Calculated properties

Compound; Symmetry; Case; Theory; Result
In8GeSi7O28; Cm; (11-2)-oriented surface; DFT (r2SCAN); E_surf 1.30 J/m^2
GdCuOS; P4/nmm; -; DFT (r2SCAN); "in-plane (ab) electron effective mass 0.34 mₑ; effective mass of electrons along the crystallographic c axis 0.62 mₑ"
Y6SbP2Se3; C2/m; -; DFT (r2SCAN); "bare Drude plasma energy 3.31 eV; lowest unscreened intraband plasma energy over electric-field directions 2.68 eV; lowest volume plasmon energy Ep 1.65 eV; transparency window width above the plasmon energy 0.00 eV; fraction of incident sunlight absorbed by an opaque specimen 58 %; daylight transmittance of a 10 nm film 67 %"
ScZrRuCu; P4mm; -; DFT (r2SCAN); "average Bader volume per Sc atom 10.9 Å^3; average Bader volume per Zr atom 14.0 Å^3; average Bader volume per Ru atom 23.3 Å^3; average Bader volume per Cu atom 20.1 Å^3"